{"formula": "TiFe14Al", "sg": "Cmmm", "xc": "DFT (r2SCAN)", "Al quadrupolar coupling magnitude [MHz]": 1.67, "highest Al NQR frequency [MHz]": 0.488}
{"formula": "Zn₂PtSr", "sg": "Cmcm", "xc": "DFT (r2SCAN)", "Zn quadrupolar coupling magnitude [MHz]": 16.8, "highest Zn NQR frequency [MHz]": 4.91}
{"formula": "CoYLa₂Sr", "sg": "P4/mmm", "xc": "DFT (r2SCAN)", "Co quadrupolar coupling magnitude [MHz]": 73.2, "highest Co NQR frequency [MHz]": 15.7}
{"formula": "K3Sr2BiO6", "sg": "C2/m", "xc": "DFT (r2SCAN)", "Bi quadrupolar coupling magnitude [MHz]": 41.1, "highest Bi NQR frequency [MHz]": 6.79}
{"formula": "Rh₅ZrAs", "sg": "P4/mmm", "xc": "DFT (r2SCAN)", "As quadrupolar coupling magnitude [MHz]": 36.3, "highest As NQR frequency [MHz]": 18.2}
{"formula": "C₁₄H₁₂CuN₈S₂", "sg": "C2/c", "xc": "r²SCAN+rVV10", "S quadrupolar coupling magnitude [MHz]": 34.8, "highest S NQR frequency [MHz]": 17.4}
{"formula": "LaBN₂", "sg": "R3̄c", "xc": "DFT (r2SCAN)", "B quadrupolar coupling magnitude [MHz]": 2.64, "highest B NQR frequency [MHz]": 1.32}
{"formula": "GaAuV", "sg": "P2₁/m", "xc": "DFT (r2SCAN)", "Ga quadrupolar coupling magnitude [MHz]": 24.1, "highest Ga NQR frequency [MHz]": 12.2}
{"formula": "TaPd4Cu3", "sg": "I4/mmm", "xc": "DFT (r2SCAN)", "Pd quadrupolar coupling magnitude [MHz]": 89.4, "highest Pd NQR frequency [MHz]": 25.0}
{"formula": "SnHfSrBaO₆", "sg": "F4̄3m", "xc": "DFT (r2SCAN)", "O quadrupolar coupling magnitude [MHz]": 2.80, "highest O NQR frequency [MHz]": 0.824}
{"formula": "Mg2Pt3In2", "sg": "R-3m", "xc": "DFT (r2SCAN)", "In quadrupolar coupling magnitude [MHz]": 249, "highest In NQR frequency [MHz]": 41.4}
{"formula": "VGaMgO₄", "sg": "P4₁22", "xc": "r²SCAN+U", "Ga quadrupolar coupling magnitude [MHz]": 6.06, "highest Ga NQR frequency [MHz]": 3.44, "electric field gradient (EFG) V_zz at vanadium nuclei [×10²¹ V/m²]": -7.04, "(V_xx − V_yy)/V_zz at the V site": 0.79, "V quadrupolar coupling magnitude [MHz]": 8.85, "highest V NQR frequency [MHz]": 1.77}
{"formula": "AuCuBa₂P₂", "sg": "P6̄m2", "xc": "r²SCAN+rVV10", "Cu quadrupolar coupling magnitude [MHz]": 60.0, "highest Cu NQR frequency [MHz]": 30.0}
{"formula": "C9H8INO2S", "sg": "P-1", "xc": "r²SCAN+rVV10", "S quadrupolar coupling magnitude [MHz]": 28.1, "highest S NQR frequency [MHz]": 14.5, "electric field gradient (EFG) V_zz at iodine nuclei [×10²¹ V/m²]": 127, "(V_xx − V_yy)/V_zz at the I site": 0.08, "I quadrupolar coupling magnitude [MHz]": 2108, "highest I NQR frequency [MHz]": 632}
{"formula": "VTiSe₂I₂", "sg": "Imm2", "xc": "r²SCAN+rVV10", "V quadrupolar coupling magnitude [MHz]": 3.78, "highest V NQR frequency [MHz]": 0.732}
{"formula": "ZnIrBa₂N", "sg": "P4/mmm", "xc": "r²SCAN+rVV10", "Zn quadrupolar coupling magnitude [MHz]": 12.7, "highest Zn NQR frequency [MHz]": 3.81, "electric field gradient (EFG) V_zz at nitrogen nuclei [×10²¹ V/m²]": -4.29, "(V_xx − V_yy)/V_zz at the N site": 0.00, "N quadrupolar coupling magnitude [MHz]": 2.12, "highest N NQR frequency [MHz]": 1.59}